Computed values

| Formula | Symmetry | Theory | Result |
|---|---|---|---|
| La2SbO | #129 | r2SCAN+rVV10 | energy above hull 7 meV/atom; cohesive energy 5.89 eV/atom; states at Fermi level 0.53 per eV per atom; unenhanced Sommerfeld coefficient 4.96 mJ/(mol K²); density 6.72 g/cm³; formation energy with spin-orbit coupling -2.366 eV/atom |
| Sc2YAs3 | #71 | r2SCAN | energy above hull 26 meV/atom; cohesive energy 5.11 eV/atom; states at Fermi level 0.10 per eV per atom; unenhanced Sommerfeld coefficient 1.38 mJ/(mol K²); density 5.09 g/cm³ |